First-principles data

r2SCAN gives Ag3Zn7Al2 (#10) a unit cell volume of 191.5 Å³, a number of formula units Z of 1 and a volume per atom of 15.96 Å³.